Simulation summary

Sr7Cu16ZnO24 (C2); r2SCAN+U; magnetic moment per formula unit 0.00 μB
La3Ag2Al (P-3m1); r2SCAN meta-GGA; magnetic moment per formula unit 0.29 μB
TiSn (#191); PBEsol+SOC; magnetic moment per formula unit 0.17 μB
SbTeSe₄ (#2); r2SCAN+rVV10; magnetic moment per formula unit 0.00 μB
Ni₂V₅S₁₀ (#12); r2SCAN meta-GGA; magnetic moment per formula unit 5.00 μB
TiCu₄Sn (#216); r2SCAN+rVV10; magnetic moment per formula unit 1.9 μB
Sc₆Ir₂O (#14); r2SCAN meta-GGA; magnetic moment per formula unit 0.00 μB
VS (P2/c); r2SCAN+rVV10; magnetic moment per formula unit 0.00 μB